Calculated properties

At the DFT (r2SCAN) level, CmWN3 (space group Ama2) shows a conduction-band density-of-states effective mass of 0.91 m_0, an effective density of states in the conduction band at room temperature of 2.2e+19 per cm³, an energy difference from the first conduction band to the next with the same spin of 0.68 eV, a hole mass of 5.3 m_0, a hole density-of-states effective mass of 9.8 m_0 and a hole effective density of states (Nv) at room temperature of 7.8e+20 per cm³.
At the DFT (r2SCAN) level, Y2ScGaN (space group P4/mmm) shows a ΔEf of -1.16 eV per atom.
According to r2SCAN+U, U2NpO6 (space group P-3m1) has an E_above_hull of 11 meV/atom and a calculated density of 10.97 g cm⁻³.
According to r2SCAN+rVV10, FeThBr (space group P-3m1) has a modulus of the Fe atomic spin moment with SO coupling of 2.21 μB, a modulus of the Th atomic spin moment with SO coupling of 0.33 μB and a total spin magnetization with SOC of 1.09 μB per formula unit.
According to DFT (r2SCAN), ordered TiGe0.5Si1.5 (space group C2) has a net magnetic moment μ of 0.00 μ_B/atom.
According to DFT (r2SCAN), LaSc4 (space group I4/m) has an electric field gradient Vzz at La of -1.96 ×10²¹ V/m², a quadrupole asymmetry parameter for lanthanum of 0.00, a magnitude of e²qQ/h at the La site of 9.77 MHz, a highest La NQR frequency of 2.09 MHz, an electric field gradient Vzz at Sc of 2.14 ×10²¹ V/m² and a quadrupole asymmetry parameter for scandium of 0.23.
At the DFT (r2SCAN) level, SnSi2O6 (space group C222) (C222 atomic arrangement with 33% mixed pairs) shows a ΔEf of -2.47 eV per atom.
At the DFT (r2SCAN) level, Ca2YTaO6 (space group Pc) shows a bulk modulus of 130 GPa.
At the TASK level, antiperovskite Co3ZnC shows a net magnetic moment μ of 0.72 μ_B/atom.
At the r2SCAN+U shifted to the HSE06 gap level, CrTi6O12 (space group P-1) shows a theoretical excess of the optical onset over the energy gap of 0.05 eV, a photon energy hν at the 10 per micron onset of direct absorption of 1.65 eV, an optical absorption coefficient for vertical transitions at a wavelength of 589 nm of 13 per μm and a limiting efficiency of a 0.5-micrometre-thick solar cell based on the direct absorption spectrum of 31.6 %.
According to DFT (r2SCAN), YScMg2Au4 (space group R-3m) has a N(EF) with SOC of 0.48 per eV per atom.
According to DFT (r2SCAN), Ca in dilute solid solution in L12 Ni3Pt (space group Pm-3m) (remark: it replaces Ni; with a chemical potential of -0.05 eV for the replaced atom) has a solution energy E_sol (elemental solute reference) of 0.69 eV.
According to HSEsol, La3Ni2C6 (space group I4/mmm) has a mean density of states in a window of roughly ±0.4 eV centred on EF of 0.483 states/eV per atom.
According to DFT (r2SCAN), a neutral Fe interstitial in Rb2MgFeH6 (space group P-3m1) (60-atom cell) has a total magnetic moment per cell of 4 μB and a largest on-site spin moment of 2.489 μB.
At the r2SCAN+rVV10 with HSE06 band edges level, the V2GaC(0001) (P63/mmc)/aluminum fluoride (01-12) (R-3c) contact (remark: this method failed a lab check: a barrier's change between two metals on one substrate) shows a barrier height ΦBn of 3.26 eV and a barrier height ΦBp of 7.48 eV.
At the DFT (r2SCAN) level, Mn4Co8GaSi3 (space group R-3m) shows a dNN(Co–Si) of 2.38 angstrom, a dNN(Mn–Co) of 2.38 angstrom and a dNN(Co–Ga) of 2.45 angstrom.
According to DFT (r2SCAN), Sc2PuS4 (space group Cmcm) has a net magnetic moment μ of 0.00 μ_B/atom.
At the r2SCAN+rVV10 shifted to the HSE06 gap level, K3Y2SbTe6 (space group C2/m) shows an index of refraction at 589 nm for light polarized perpendicular to the ab-plane of 2.89, a refractive index for 589 nm light polarised parallel to the b-axis of 3.46 and a refractive index na at 589 nm of 3.46.
At the DFT (r2SCAN) level, Sc5Zr5Sb6 (space group Amm2) shows a Sc 3d PDOS at EF (states/eV/Sc atom) of 0.58, a Zr 4d PDOS at EF (states/eV/Zr atom) of 0.78, a Sb 5s PDOS at EF (states/eV/Sb atom) of 0.008 and a Sb 5p PDOS at EF (states/eV/Sb atom) of 0.077.
According to r2SCAN+rVV10, Ba8Sb5Te (space group I-4) has a stiffness coefficient c11 of 62.5 GPa, a stiffness coefficient c12 of 15.1 GPa, a stiffness coefficient c13 of 14.7 GPa, a stiffness coefficient c33 of 62.0 GPa, a stiffness coefficient c44 of 13.5 GPa and a stiffness coefficient c66 of 14.4 GPa.
At the DFT (r2SCAN) level, Ta2NiZn3 (space group P63/mmc) shows a mean Bader charge on tantalum atoms of 0.72 e, a mean Bader charge on nickel atoms of -0.66 e and a mean Bader charge on zinc atoms of -0.26 e.
At the Boltzmann equation in r2SCAN+rVV10 level, rock-salt MnTe (remark: without scattering by spins) shows a κL anisotropy (max/min) at room temperature from the r²SCAN phonon BTE of 1.00, a lattice contribution to the thermal conductivity along the least conducting axis at room temperature, calculated by solving the BTE with the r²SCAN functional of 3.20 W/m·K and a κl,avg (300 K, phonon BTE, r2SCAN) of 3.20 W/m·K. As measured, MnTe (P63/mmc) has a thermal conductivity of 0.013 W/(cm K) (298 K, stoichiometric).
According to r2SCAN+rVV10, YAg(111) (Pm-3m) deposited on boron nitride (0001) (P63/mmc) has a closest atomic contact across the interface of 2.85 angstrom and an interface dipole (ID) of 0.75 eV.
According to DFT (r2SCAN), CaMg2Pd2Ge2 (space group R-3m) has an electric field gradient Vzz at Ca of -0.33 ×10²¹ V/m², a quadrupole asymmetry parameter for calcium of 0.00, a magnitude of e²qQ/h at the Ca site of 0.330 MHz, a highest Ca NQR frequency of 0.071 MHz, an electric field gradient Vzz at Mg of 0.75 ×10²¹ V/m² and a quadrupole asymmetry parameter for magnesium of 0.00.